First-principles data

Within r²SCAN with the coupling to phonons, Cu3SiS4 in I-42m is found to have a linear specific heat coefficient γel (r2SCAN, incl. any SOC correction) of 24.32 mJ/(mol K²).
orthorhombic La2Pd4Cu3 in Cmce, No. 64 was studied in DFT-r2SCAN, where its 450 nm reflectance equals 51 %, its 550 nm reflectance equals 52 %, its 633 nm reflectance equals 55 % and its 650 nm reflectance equals 55 %.